Na4Zr3O8 (P4132, No. 213)
functional: r²SCAN
energy gain on self-trapping of an excess electron: 0.73 eV
energy of the self-trapped electron level below the conduction band edge: 2.00 eV
energy level below the CBM of an electron self-trapped on Zr: 2.00 eV

KNbO3 (R-3, No. 148)
functional: r²SCAN
energy gain on self-trapping of an excess electron: 0.65 eV
energy of the self-trapped electron level below the conduction band edge: 1.56 eV
energy level below the CBM of an electron self-trapped on Nb: 1.56 eV

K4Zn5W6O25 (R3, No. 146)
functional: r²SCAN
energy gain on self-trapping of an excess electron: 0.85 eV
energy of the self-trapped electron level below the conduction band edge: 2.11 eV
electron self-trapping energy at a metal or metalloid site: 0.85 eV

IrTaO4 (C2/c, No. 15)
functional: r²SCAN
energy gain on self-trapping of an excess electron: 0.16 eV
energy of the self-trapped electron level below the conduction band edge: 1.02 eV